DFT results

Crystal  Space group  Theory  Largest coupling of a longitudinal thickness vibration [%]  Largest longitudinal piezoelectric strain coefficient [pC/N]  Largest longitudinal piezoelectric stress coefficient [C/m²]  Largest transverse coefficient e31,f of a clamped film [C/m²]  Largest longitudinal piezoelectric voltage coefficient [mV m/N]  Largest harvesting figure e31,f²/ε [GPa]
Sn₃(PO₄)F₃  R3  r2SCAN  21.2  40.9  1.19  0.87  220.3  4.0